Q: What does PBEsol+DMFT give for IrMnRuTi in P-43m?
A: The largest lasting moment of a d shell in the paramagnet is 3.833 μB and the largest instantaneous moment of a d shell is 3.960 μB.

Q: What does r²SCAN+rVV10 give for Cl5GdRa in C2/c?
A: The energy above hull is 0.0 meV/atom, the cohesive energy is 4.62 eV/atom, the density is 5.02 g/cm³ and the formation energy with spin-orbit coupling is -2.833 eV/atom.

Q: What does r²SCAN give for Sr3Ru2Ge7 in Cmmm?
A: The field gradient Vzz (Ru) is -3.23 ×10²¹ V/m², the field gradient's asymmetry (Ru) is 0.11, the quadrupole coupling size (Ru) is 35.9 MHz and the highest NQR line (Ru) is 10.7 MHz.

Q: What does r²SCAN give for InLu2Pd2 in P4/mbm?
A: The mean Bader charge (Lu) is 1.63 e, the mean Bader charge (Pd) is -1.41 e and the mean Bader charge (In) is -0.45 e.